DFT results

Y12Ni5Al (Immm) | r2SCAN meta-GGA | E_form -0.28 eV per atom
TlLaCdCl6 (P-31c) | r2SCAN+rVV10 | nearest-neighbour Cd–Cl distance 2.64 angstrom | nearest-neighbour La–Cl distance 2.80 angstrom | nearest-neighbour Tl–Cl distance 3.16 angstrom